{"compound": "Zr7SnMo8O32", "space_group": "I-4", "method": "r2SCAN+U", "largest atomic moment [μB]": 1.29, "magnetisation [T]": 0.37, "lead of parallel spins over the best other order [meV per magnetic atom]": 8}
{"compound": "MnTh2N3", "space_group": "Immm", "method": "PBEsol", "largest atomic moment [μB]": 1.71, "magnetisation [T]": 0.00, "size of the spin polarisation at Fermi level [%]": 0.00, "lead of parallel spins over the best other order [meV per magnetic atom]": -192}